Ca2CoNbO6 in P21/m by r2SCAN+U -> conduction-band effective mass along c 18 m₀, effective mass of electrons normal to the (100) plane 20 m₀, electron effective mass m_e* along the b direction 26 m₀
BaSr2Al2P4 in C2/m by r2SCAN+rVV10 -> electron effective mass m_e* along the b direction 0.17 m₀, effective mass m_n* for electrons 13° away from the c axis 0.99 m₀, electron eff. mass (13° off the (100) normal) 1.4 m₀
PtSnS4 in C2/m by r2SCAN+rVV10 -> electron effective mass m_e* along the b direction 0.39 m₀, electron effective mass along a direction 17° from [10−1] 0.91 m₀, electron effective mass along a direction 16° from [101] 1.8 m₀
C6H6O5S in P2_1/c by r2SCAN+rVV10 -> conduction-band effective mass normal to the (001) plane 2.1 m₀, effective electron mass in the a direction 20 m₀, electron effective mass m_e* along the b direction 43 m₀